First-principles data

According to r2SCAN+rVV10, Zr$_2$SnO$_6$ (space group P$\bar{1}$) has a cell volume (Z = 8) of 851.0 Å³.
According to r2SCAN+rVV10, AgRhTe$_4$ (space group P2/m) has a cell volume (6 atoms) of 157.6 Å³ and a volume per atom of 26.27 Å³.
According to r2SCAN+rVV10, C$_{23}$H$_{34}$O$_3$ (space group P1) has a unit cell volume (60 atoms) of 468.0 Å³.
At the PET-OMAD-S+D3(BJ) (machine-learned potential) level, CdZnSe2 (space group R3m) shows a volume of the conventional unit cell (hexagonal axes) of 292.5 Å³ and a number of atoms in the cell of 12.
At the r2SCAN level, Mg$_2$Pd$_5$Sn (space group Pbam) shows a unit cell volume (16 atoms) of 253.0 Å³.
At the EAM (force field) level, ZrPd$_6$Pt$_2$ (space group Immm) shows a volume of the conventional unit cell of 282.0 Å³, a number of formula units Z of 2 and a volume per atom of 15.67 Å³.
At the r2SCAN level, SnTaO$_3$ (space group C2) shows a unit cell volume (20 atoms) of 334.0 Å³ and a volume per atom of 16.70 Å³.
At the MACE-MPA-0 (machine-learned potential) level, MnMoS$_3$ (space group P2$_1$/m) (remark: not the ground state) shows a unit cell volume (10 atoms) of 176.1 Å³.
At the r2SCAN level, Pd8AsTe2 (space group C2/m) shows a unit cell volume of 370.7 Å³ and a number of formula units Z of 2.
According to PET-OMat-S (machine-learned potential), ordered Fe$_2$As$_{0.5}$P$_{0.5}$ (space group Imma) (remark: not the ground state) has a volume of the unit cell of 288.0 Å³ and a number of atoms in the cell of 24.
According to r2SCAN, ordered MgP$_{0.5}$Sb$_{1.5}$ (space group Cmc2$_1$) has a cell volume V (24 atoms) of 748.7 Å³.
At the GFN1-xTB (tight binding) level, B2PN (space group Cm) shows a cell volume V (16 atoms) of 142.3 Å³.
According to SCAN, GeSi3O8 (space group C2) has a cell volume of 338.1 Å³, a number of atoms in the cell of 24 and a volume per atom of 14.09 Å³.
At the r2SCAN level, Mg$_4$ZnS$_5$ (space group R$\bar{3}$m) shows a unit cell volume (hexagonal axes) of 517.5 Å³, a number of formula units Z of 3 and a volume per atom of 17.25 Å³.
According to r2SCAN, Ga$_3$AlN$_2$SbP (space group Cm) has a unit cell volume (Z = 2) of 268.7 Å³.
According to r2SCAN, Zr$_3$NbIn$_2$ (space group Cmmm) has a unit-cell volume (24 atoms) of 517.0 Å³ and a volume per atom of 21.54 Å³.
According to SevenNet-0 (machine-learned potential), Au2Al2SeS3 (space group P1) has a unit cell volume of 160.7 Å³ and a number of formula units Z of 1.
At the MACE-MPA-0 (machine-learned potential) level, Tl₂RhCl₂Br₄ (space group C2/m) shows a unit cell volume of 572.4 Å³ and a number of atoms in the cell of 18.
According to PET-OMat-S (machine-learned potential), Ru$_2$CuNiAl$_4$ (space group P4mm) has a cell volume V (8 atoms) of 105.2 Å³.
At the optB86b-vdW level, LuBiPoSe$_2$ (space group R3m) shows a volume of the unit cell (hexagonal axes, Z = 3) of 445.4 Å³.
According to r2SCAN+rVV10, MgSnSeBr2 (space group Cmcm) has a volume of the conventional unit cell of 548.2 Å³ and a number of formula units Z of 4.
At the PET-OMat-S (machine-learned potential) level, RbNaO (space group P4/nmm) shows a unit cell volume of 145.9 Å³, a number of atoms in the cell of 6 and a volume per atom of 24.32 Å³.
According to HSE06+D3, C$_4$H$_9$PO$_4$S (space group Pc) has a unit cell volume of 415.4 Å³ and a number of formula units Z of 2.
According to HSE06, SrInO6I (space group P312) has a conventional cell volume (Z = 1) of 133.2 Å³ and a volume per atom of 14.80 Å³.